1. AuAgY2S4 (#187), (11-20) surface plane, terminated by AuAgY2S4 over AuAgY2S4, from the bulk band edges: hybrid DFT (HSE06) surface electron affinity χ 3.10 eV
2. C17Fe5PtO16 (#2): rVV10 average volume per atom 14.4 Å³ per atom
3. CuGe2P3 (#9): DFT (r2SCAN) phonon contribution to the Helmholtz free energy (T = 50 K) 46 meV per atom, phonon contribution to the Helmholtz free energy (T = 100 K) 43 meV per atom, phonon contribution to the Helmholtz free energy (T = 200 K) 30 meV per atom, phonon contribution to the Helmholtz free energy (T = 298 K) 8 meV per atom, phonon contribution to the Helmholtz free energy (T = 600 K) -100 meV per atom, phonon contribution to the Helmholtz free energy (T = 1000 K) -302 meV per atom
4. In0.622Al0.378As (#216), random substitutional alloy: r²SCAN+rVV10 average volume per atom 25.9 Å³ per atom
5. MgFeRh14 (P4/mmm): DFT (r2SCAN) nearest-neighbour Rh–Rh distance 2.66 Å, dNN(Fe–Rh) 2.69 Å, dNN(Mg–Rh) 2.69 Å
6. Ca4SbPO (#107), electron carriers: HSE06 with spin–orbit coupling S (300 K, doping 1e+18 cm⁻³) -358 uV/K, S (300 K, doping 1e+19 cm⁻³) -173 uV/K, S (300 K, doping 1e+20 cm⁻³) -52 uV/K
7. B1 rubidium bromide: DFT (r2SCAN) longitudinal velocity of sound 2.66 km s⁻¹, shear-wave speed 1.46 km s⁻¹, Debye temperature 133 K; vs experimental value: longitudinal speed of sound = 2.587 km/s (NaCl structure, polycrystal, derived from elastic constants and density, VRH average), transverse speed of sound = 1.37 km/s (B1, polycrystal), Debye temperature = 132 K (calorimetric, from heat capacity at T near half the Debye temperature)
8. CrIr2Rh (Ama2), (010) surface, 9.3 Å film: DFT (r2SCAN) vacuum work function 5.11 eV
9. K2Mg5Sn3 (I4/mmm), electrons: r²SCAN with spin–orbit coupling (remark: The undoped crystal's own electrons and holes change the coefficient by 10 μV/K or more up to 10²⁰ per cm³ at 300 K, up to 10²¹ at 600 K and up to 10²¹ at 900 K, and the second set's often at heavier doping and lower temperature too. Those values hang on the overlap, and on giving electrons and holes the same relaxation time. r2SCAN can close a real gap. HSE06 gives these bands no gap) peak τ-scaled power factor σS²/τ at 300 K 13 ×10¹⁰ W/(m K² s), peak τ-scaled power factor σS²/τ at 600 K 34 ×10¹⁰ W/(m K² s), peak τ-scaled power factor σS²/τ at 900 K 52 ×10¹⁰ W/(m K² s)
10. V2Sr2BaO8 (#166): hybrid DFT (HSE06) theoretical Eg^dir 5.48 eV
11. CrSi2-type tantalum digermanide: DFT (r2SCAN) bulk modulus K 163 GPa
12. AlGa8Pd6 (#148): hybrid DFT (HSE06) DOS within ~0.4 eV of EF 0.199 states/eV per atom
13. Mg2STe (#160), (11-20) surface plane, 12.8-Å-thick slab: PBEsol+SOC surface electron affinity χ 3.45 eV
14. AuPt3Sr2Sb4 (#115): DFT (r2SCAN) average volume per atom 23.9 Å³ per atom
15. Al5Co6Mn (#65), (001) surface plane, terminated by MnAl2 over 3 Co: DFT (r2SCAN) vacuum work function 3.35 eV
16. Y3Ni7Ga2 (R-3m): DFT (r2SCAN) dNN(Ni–Ga) 2.42 Å, nearest-neighbour Ni–Ni distance 2.47 Å, dNN(Y–Ni) 2.91 Å, dNN(Y–Ga) 2.95 Å
17. Mg2BO3F (#62): DFT (r2SCAN) electron effective mass 0.48 m_e
18. Sn2AlCuO6 (#146), at a pressure of 8 GPa: DFT (r2SCAN) theoretical band gap Eg 0.00 eV
19. Fe12Mn17 (#217): DFT (r2SCAN) net magnetic moment μ 0.21 μB per atom
20. BaSbBr (#11), (001) surface plane: r²SCAN+rVV10 E_surf 0.29 J/m^2
21. In2Ag2Te3S (#5): r²SCAN+rVV10 max. principal κL (300 K, BTE, r2SCAN) 0.93 W/mK
22. MnCoO4 (#12): r²SCAN+U+rVV10 average volume per atom 10.2 Å³ per atom
23. ThAg2Rb2O4 (#12): DFT (r2SCAN) average volume per atom 19.5 Å³ per atom
24. Cu2Ba2O5 (#33): r²SCAN with spin–orbit coupling (remark: The undoped crystal's own electrons and holes change the coefficient by 10 μV/K or more up to 10¹⁹ per cm³ at 900 K, and the second set's often at heavier doping and lower temperature too. Those values, of which some even have their sign reversed, hang on the gap, and on giving electrons and holes the same relaxation time. r2SCAN usually makes a gap too narrow; The holes are so heavy that they may hop rather than move in bands, which the calculation assumes) σa/τ (undoped, 900 K) 0.0072 ×10¹⁸ per Ω m s, σbb/τ at zero doping and T = 900 K 0.0015 ×10¹⁸ per Ω m s
25. Ca3Ge3V2O12 garnet: DFT (r2SCAN) (remark: the magnetic order is undecided) maximum local magnetic moment 1.54 Bohr magnetons, magnetization 0.05 T
26. CuAc2LaS5 (#36): DFT (r2SCAN) energy above the ground-state hull 18 meV per atom, E_coh per atom 5.44 eV/atom, crystal density 6.11 g/cm³, formation energy per atom including spin-orbit coupling -2.146 eV/atom
27. Rh2RuY4 (#139): DFT (r2SCAN) reflectance at a wavelength of 450 nm 47 %, reflectance at a wavelength of 550 nm 44 %, reflectance at a wavelength of 633 nm 48 %, reflectance at a wavelength of 650 nm 50 %
28. BeCdS2 (#33), calculated at 600 K: DFT (r2SCAN) cubic-to-harmonic force ratio in percent at classical thermal displacements 27, percent of heat-carrying phonon scattering due to four-phonon processes 15, tunnelling contribution as a percentage of thermal conductivity 7
29. ZrHfSr2O6 (#225), electron carriers: r²SCAN with spin–orbit coupling S (600 K, doping 1e+18 cm⁻³) -605 uV/K, S (600 K, doping 1e+19 cm⁻³) -408 uV/K, S (600 K, doping 1e+20 cm⁻³) -222 uV/K, S (600 K, doping 1e+21 cm⁻³) -88 uV/K
30. NbHf2C3 (#194): DFT (r2SCAN) crystal density 10.96 g/cm³, energy relative to competing phases 168 meV per atom, E_coh per atom 7.79 eV/atom, electronic DOS g(EF) 0.30 per eV per atom
31. Sr3Fe3Nb0.4Sb0.6Si2O14 (P321), random alloy: r²SCAN+U mixing energy per atom (ΔE_mix) -0.1 meV per atom, regular solution parameter Ω -0.011 eV per shared site, net spin magnetic moment per atom 0.22 μB per atom, crystal density 4.40 g/cm³, excess volume relative to Vegard's law 0.0 %
32. C6H7NO3 (P21/m): rVV10 electron effective mass 2.95 m_e